- GaNi2SbTi2 in I-42d: DFT (r2SCAN) (remark: signs depend on the cell's orientation) piezoelectric stress coefficient (e14) 0.39 C/m², piezoelectric stress coefficient (e36) 0.45 C/m²
- AgAlSe4Si in I-4: r2SCAN+rVV10 and r2SCAN (remark: signs depend on the cell's orientation) piezoelectric stress coefficient (e14) -0.16 C/m², piezoelectric stress coefficient (e15) -0.12 C/m², piezoelectric stress coefficient (e31) 0.04 C/m², piezoelectric stress coefficient (e36) -0.16 C/m²
- RbPbIO6 in P6322: DFT (r2SCAN) (remark: signs depend on the cell's orientation) piezoelectric stress coefficient (e14) 0.00 C/m²
- CuMgP2Y in P3m1: DFT (r2SCAN) (remark: signs depend on the cell's orientation) piezoelectric stress coefficient (e15) -0.42 C/m², piezoelectric stress coefficient (e22) 0.38 C/m², piezoelectric stress coefficient (e31) -0.18 C/m², piezoelectric stress coefficient (e33) 2.64 C/m²
- Au2O10Se3 in Cmc21: r2SCAN+rVV10 and r2SCAN (remark: signs depend on the cell's orientation) piezoelectric stress coefficient (e15) 0.22 C/m², piezoelectric stress coefficient (e24) 0.22 C/m², piezoelectric stress coefficient (e31) 0.12 C/m², piezoelectric stress coefficient (e32) 0.08 C/m², piezoelectric stress coefficient (e33) 0.35 C/m²
- CaSb2SrZn in Cmc21: r2SCAN+rVV10 and r2SCAN (remark: signs depend on the cell's orientation) piezoelectric stress coefficient (e15) 0.10 C/m², piezoelectric stress coefficient (e24) 0.23 C/m², piezoelectric stress coefficient (e31) 0.26 C/m², piezoelectric stress coefficient (e32) 0.55 C/m², piezoelectric stress coefficient (e33) -0.93 C/m²
- CoCuO7P2 in P1: r2SCAN+U and HSE06 (remark: signs depend on the cell's orientation) piezoelectric stress coefficient (e11) -0.40 C/m², piezoelectric stress coefficient (e12) 0.74 C/m², piezoelectric stress coefficient (e13) -0.67 C/m², piezoelectric stress coefficient (e14) 0.01 C/m², piezoelectric stress coefficient (e15) -0.59 C/m², piezoelectric stress coefficient (e16) 1.01 C/m²
- Ag2GeHgS3Se in Cm: DFT (r2SCAN) (remark: signs depend on the cell's orientation) piezoelectric stress coefficient (e11) -0.07 C/m², piezoelectric stress coefficient (e12) 0.45 C/m², piezoelectric stress coefficient (e13) 0.24 C/m², piezoelectric stress coefficient (e15) 0.35 C/m², piezoelectric stress coefficient (e24) -0.41 C/m², piezoelectric stress coefficient (e26) 0.05 C/m²
- melilite-type Be2Nd2O7Si: DFT (r2SCAN) (remark: signs depend on the cell's orientation) piezoelectric stress coefficient (e14) 0.40 C/m², piezoelectric stress coefficient (e36) 0.39 C/m²
- BaF6GaIn in P3m1: DFT (r2SCAN) (remark: signs depend on the cell's orientation) piezoelectric stress coefficient (e15) -0.05 C/m², piezoelectric stress coefficient (e22) -0.95 C/m², piezoelectric stress coefficient (e31) 0.91 C/m², piezoelectric stress coefficient (e33) 1.55 C/m²
- AgN2P in I-42d: DFT (r2SCAN) (remark: signs depend on the cell's orientation) piezoelectric stress coefficient (e14) 0.23 C/m², piezoelectric stress coefficient (e36) 0.20 C/m²
- hexagonal BiO4P in P3121: DFT (r2SCAN) (remark: signs depend on the cell's orientation) piezoelectric stress coefficient (e11) -1.45 C/m², piezoelectric stress coefficient (e14) -0.04 C/m²
- monoclinic Cu2GeS3: DFT (r2SCAN) (remark: signs depend on the cell's orientation) piezoelectric stress coefficient (e31) 0.07 C/m², piezoelectric stress coefficient (e32) 0.01 C/m², piezoelectric stress coefficient (e33) 0.24 C/m², piezoelectric stress coefficient (e35) -0.02 C/m²
- AlInTe3 in Cc: r2SCAN+rVV10 and r2SCAN (remark: signs depend on the cell's orientation) piezoelectric stress coefficient (e11) 0.16 C/m², piezoelectric stress coefficient (e12) -0.13 C/m², piezoelectric stress coefficient (e13) 0.03 C/m², piezoelectric stress coefficient (e15) 0.09 C/m², piezoelectric stress coefficient (e24) -0.01 C/m², piezoelectric stress coefficient (e26) -0.08 C/m²
- Cu6S8SnW in F-43m: DFT (r2SCAN) (remark: signs depend on the cell's orientation) piezoelectric stress coefficient (e14) 0.04 C/m²
- AuAsTe in Pca21: r2SCAN+rVV10 and r2SCAN (remark: signs depend on the cell's orientation) piezoelectric stress coefficient (e15) 0.02 C/m², piezoelectric stress coefficient (e24) 0.20 C/m², piezoelectric stress coefficient (e31) -0.04 C/m², piezoelectric stress coefficient (e32) 0.05 C/m², piezoelectric stress coefficient (e33) 0.16 C/m²
- Cu2GaBSe4 in I-4: DFT (r2SCAN) (remark: signs depend on the cell's orientation) piezoelectric stress coefficient (e14) -0.03 C/m², piezoelectric stress coefficient (e15) 0.01 C/m², piezoelectric stress coefficient (e31) -0.05 C/m², piezoelectric stress coefficient (e36) 0.10 C/m²
- CaGeO6Se in P312: DFT (r2SCAN) (remark: signs depend on the cell's orientation) piezoelectric stress coefficient (e14) -0.06 C/m², piezoelectric stress coefficient (e22) 0.15 C/m²
- Cu2S3SeSiZn in Cm: DFT (r2SCAN) (remark: signs depend on the cell's orientation) piezoelectric stress coefficient (e11) 0.00 C/m², piezoelectric stress coefficient (e12) -0.02 C/m², piezoelectric stress coefficient (e13) -0.02 C/m², piezoelectric stress coefficient (e15) 0.10 C/m², piezoelectric stress coefficient (e24) -0.08 C/m², piezoelectric stress coefficient (e26) -0.01 C/m²
- CrO4Y in I4122: r2SCAN+U and HSE06 (remark: signs depend on the cell's orientation) piezoelectric stress coefficient (e14) -0.14 C/m²
- ordered AlAs0.5P0.5 in P-4m2: DFT (r2SCAN) (remark: signs depend on the cell's orientation) piezoelectric stress coefficient (e15) -0.03 C/m², piezoelectric stress coefficient (e31) -0.03 C/m²
- AgGaGeS4 in I-4: DFT (r2SCAN) (remark: signs depend on the cell's orientation) piezoelectric stress coefficient (e14) -0.15 C/m², piezoelectric stress coefficient (e15) -0.12 C/m², piezoelectric stress coefficient (e31) 0.01 C/m², piezoelectric stress coefficient (e36) -0.19 C/m²
- O5SiZn2 in Imm2: DFT (r2SCAN) (remark: signs depend on the cell's orientation) piezoelectric stress coefficient (e15) -0.17 C/m², piezoelectric stress coefficient (e24) -0.10 C/m², piezoelectric stress coefficient (e31) -0.14 C/m², piezoelectric stress coefficient (e32) -0.43 C/m², piezoelectric stress coefficient (e33) 0.42 C/m²
- F6GaInMg in P312: DFT (r2SCAN) (remark: signs depend on the cell's orientation) piezoelectric stress coefficient (e14) -0.03 C/m², piezoelectric stress coefficient (e22) -0.12 C/m²